Calculated properties

- TaNbRhCu (Pmmm): r2SCAN imaginary part of the interband dielectric function at 3 eV 14, imaginary part of the interband dielectric function at 5 eV 11